{"formula": "monoclinic ordered TaGe0.5Si1.5", "sg": "C2", "xc": "optB88-vdW", "remark": "doubtful: it includes the strain energy of another functional's geometry", "E_f [eV per atom]": -0.20}
{"formula": "rhombohedral Ca3Bi2Te6", "sg": "R-3m", "case": "(0001) facet, Te-terminated, with Bi beneath, from the bulk band edges", "xc": "HSE06", "valence band maximum below the vacuum level [eV]": 5.39}
{"formula": "tetragonal EuBi2O4Br", "sg": "P4/mmm", "case": "at T = 300 K", "xc": "r2SCAN", "lattice thermal conductivity κL of an individual 100 nm crystallite along the a axis [W/mK]": 7.5, "b-axis lattice thermal conductivity of a single 100 nm grain [W/mK]": 7.5, "phonon thermal conductivity in the c direction inside one 100 nm grain [W/mK]": 0.87}
{"formula": "monoclinic AgFe(SeO4)2", "sg": "C2/m", "xc": "r²SCAN+U", "Ag-projected mean phonon frequency [cm⁻¹]": 72, "Fe-projected mean phonon frequency [cm⁻¹]": 237, "Se-projected mean phonon frequency [cm⁻¹]": 332, "O-projected mean phonon frequency [cm⁻¹]": 437}
{"formula": "hexagonal LaSeF", "sg": "P63/mmc", "case": "Se on the F site (Se_F), at the chemical potential limit most favorable to the defect", "xc": "r²SCAN with HSE06 band edges", "formation energy at the VBM for charge state +3 [eV]": -0.22, "formation energy at the VBM for charge state +2 [eV]": 0.28, "formation energy at the VBM for charge state +1 [eV]": 0.88, "formation energy at the VBM for charge state 0 [eV]": 2.56, "formation energy at the VBM for charge state -1 [eV]": 3.83}
{"formula": "Cu4O3", "sg": "I41/amd", "xc": "r²SCAN+U with independent particles and r²SCAN+U's gap, at long wavelengths", "long-wavelength birefringence in the independent-particle approximation": 0.096, "static refractive index in the independent-particle approximation": 2.62}
{"formula": "Th6Mn23-type Yb6Fe23", "xc": "r2SCAN", "bare intraband plasma frequency ħω_p [eV]": 2.71, "energy of the lowest plasmon mode [eV]": 8.76, "plasmonic figure of merit −ε′/ε″ at 633 nm": 0.06, "solar absorptivity of the opaque material [%]": 41, "visible light transmittance of a 10 nm film [%]": 25, "avg. Im ε_inter for λ from 800 to 2500 nm": 43}
{"formula": "monoclinic KLa2NbO6", "sg": "C2/m", "case": "under biaxial strain of +1.5% in the (010) plane", "xc": "HSE06", "calculated Eg [eV]": 5.27}